Calculated properties

Ca2In (I4/mmm)
functional: GGA-PBEsol
unit-cell volume: 191.4 Å³
number of formula units Z: 2

niobium sulfide (NbS2) (#8)
functional: r2SCAN+D3(BJ)
cell volume: 116.7 Å³
number of atoms in the cell: 6
volume per atom: 19.44 Å³

Ga5BAs6 (#156)
functional: GGA-PBEsol
volume of the unit cell (Z = 1): 257.7 Å³

calcium cobalt iron nitride (Ca2CoFe2N3) (#9)
functional: r²SCAN
volume of the unit cell: 433.3 Å³
number of atoms in the cell: 32